When K4Pa3UN8 (R-3m) is calculated with r2SCAN, the electron density of states mass is 6.7 m_e, the effective density of conduction states at 300 K is 4.4e+20 per cm³, the distance to the next conduction band of its spin is 0.00 eV, the hole density of states mass is 18 m_e, the effective density of valence states at 300 K is 1.9e+21 per cm³ and the distance to the next valence band of its spin is 1.11 eV.

We ran r2SCAN on a dilute P solute in Nb4CuSi (P4/mcc) (remark: it replaces Cu) and found that its heat of solution at saturation is -0.59 eV and its change of volume is -1.1 Å³ per solute atom.

We ran r2SCAN on the (101) surface of ordered GeTe$_{0.2}$Se$_{0.8}$ (C2/m, monoclinic) (Ge$_{5}$TeSe$_{4}$ termination above Ge$_{5}$TeSe$_{4}$, from the bulk band edges) and found that its surface ionization energy is 3.90 eV.

We ran r²SCAN+rVV10 on Cs$_{2}$ThBrCl$_{5}$ (I4mm, tetragonal) and found that its band centre from the valence band top (filled shells, Br 4p) is -0.62 eV, its electrons per atom (filled shells, Cl 3p) is 5.5 and its band centre from the valence band top (filled shells, Cl 3p) is -1.29 eV.

When Co$_{6}$PdPt (Fm-3m, cubic) (double counting: fixed, bands: r2scan, kelvin: 600) is calculated with r²SCAN+DMFT at 600 K with a fixed double counting, the magnetic ions' share of the states at the poorer edge of the gap by DMFT, taken as 0 if there is no gap or a wide band sets it is 0.00 %.

When Cs$_{7}$TlNi$_{8}$Cr$_{12}$O$_{48}$ (R3, rhombohedral) is calculated with r²SCAN+U (remark: the magnetic order is undecided), the net magnetic moment is 0.00 μB per atom.

We ran HSE06 on B on the Ga site in hexagonal gallium nitride (remark: shallow levels aren't counted) and found that its highest stable charge is 1 e and its lowest stable charge is 0 e.

When AgAlSiSe$_{4}$ (I-4, tetragonal) is calculated with r²SCAN+rVV10, the isochoric specific heat at 298 K is 0.331 J/(g K).